DFT results

r2SCAN+U predicts that FeCu$_{3}$La$_{2}$Sr$_{2}$O$_{10}$ in Pbam has a unit cell volume of 451.8 Å³, a number of formula units Z of 2 and a volume per atom of 12.55 Å³.

r2SCAN gives Pb$_{3}$Zr$_{5}$ in P6$_{3}$/mcm a unit cell volume of 377.9 Å³, a number of atoms in the cell of 16 and a volume per atom of 23.62 Å³.